Calculated properties

PET-OMat-S (machine-learned potential) gives ilmenite-type ZnGeO3 [R-3] a unit-cell volume (hexagonal axes) of 310.2 Å³ and a number of atoms in the cell of 30. r²SCAN predicts that ZrSiSe4 [I41/a] has a unit-cell volume (24 atoms) of 535.2 Å³. r²SCAN predicts that Ta6Ni8Be15 [Fm-3m, #225] has a unit-cell volume (Z = 4) of 1201 Å³. r²SCAN gives MnSiTe3 [P-31m, #162] a unit-cell volume (10 atoms) of 298.2 Å³. r²SCAN predicts that NaLuF4 [I41/amd] has a unit-cell volume (Z = 4) of 301.0 Å³ and a volume per atom of 12.54 Å³. r²SCAN predicts that ScRu2Al [Fm-3m] has a unit-cell volume (Z = 4) of 235.8 Å³. PBE predicts that Cd3BiNAs2 [P-6m2, #187] has a unit-cell volume (7 atoms) of 192.8 Å³. PBEsol predicts that Sc2O3 [R-3c] has a unit-cell volume (hexagonal axes) of 345.5 Å³ and a number of formula units Z of 6. LDA predicts that MgCu2SnSe4 [P-42m, #111] has a unit-cell volume (8 atoms) of 182.9 Å³. vdW-DF-cx predicts that cristobalite-type boron phosphate [I-4, #82] has a unit-cell volume (12 atoms) of 125.5 Å³ and a volume per atom of 10.46 Å³. r²SCAN predicts that molybdenum tetraboride [P6_3/mmc, #194] has a unit-cell volume (Z = 2) of 82.42 Å³. PBE gives ordered Co2Hf0.5Zr0.5Ge2 [Cmmm, #65] a unit-cell volume (20 atoms) of 296.9 Å³. r2SCAN+rVV10 predicts that Y6Rh2AsTe3 [C2/m, #12] has a unit-cell volume of 635.3 Å³, a number of atoms in the cell of 24 and a volume per atom of 26.47 Å³. HSE06 predicts that Ti3Au2 [I4/mmm] has a unit-cell volume (Z = 2) of 169.1 Å³. r²SCAN gives BaMg2Ga2N4 [P4/m, #83] a unit-cell volume (Z = 2) of 240.5 Å³ and a volume per atom of 13.36 Å³. r²SCAN gives Ga2Ge3N4 [P2_1, #4] a unit-cell volume of 745.2 Å³ and a number of atoms in the cell of 54.